compound & space group & system & method & remark & surface formation energy [J/m2] \\
\hline
CuAlCOCl$_{4}$ & No. 2 & (001) surface plane, 2 Cl termination above CuAlCO & r2SCAN+rVV10 & - & 0.10 \\
PbRe4O12 & Im-3m & (211) surface & r2SCAN & - & 1.10 \\
anti-Th3P4-type Pr$_{4}$As$_{3}$ & - & (110) surface plane & r2SCAN+rVV10 & - & 1.19 \\
VFe2B4 & Immm & (101) surface & r2SCAN & - & 2.47 \\
LiSnBr3 & R3c & (10-14) surface & r2SCAN+rVV10 & - & 0.23 \\
La$_{2}$Pd$_{3}$Pb$_{5}$ & No. 36 & (001) surface plane & r2SCAN & perhaps lowered by a distortion & 0.74 \\
D0c Pt$_{3}$Al & - & (101) surface plane, Pt termination above PtAl & r2SCAN & - & 1.85 \\
La5RuSn2 & Pbam & (100) surface, ending in La over La and Sn & r2SCAN & - & 0.75 \\
Li6Nb4Mn5H30 & I-4 & (110) surface, no spin & r2SCAN & - & 1.05 \\
Y$_{4}$Zr$_{3}$O$_{12}$ & No. 2 & (1$\bar{2}$0) surface plane & r2SCAN & - & 1.10 \\
As$_{2}$SO$_{6}$ & No. 18 & (001) surface plane, 2 O termination above As$_{2}$S & r2SCAN+rVV10 & - & 0.19 \\
Hg$_{3}$Cd$_{8}$MoTe$_{8}$Se$_{4}$ & No. 8 & (010) surface plane & r2SCAN+rVV10 & - & 0.33 \\
Zn$_{2}$Fe$_{3}$CrO$_{8}$ & No. 166 & (01$\bar{1}$5) surface plane & r2SCAN+U & - & 1.53 \\
RbCOF3 & P21/c & (011) surface & r2SCAN+rVV10 & - & 0.27 \\
trigonal trimagnesium dibismuthide & - & (01$\bar{1}$1) surface plane, Bi termination above Mg & r2SCAN+rVV10 & - & 0.59 \\
L12 FePd$_{3}$ & No. 221 & (100) surface plane & r2SCAN & - & 1.85 \\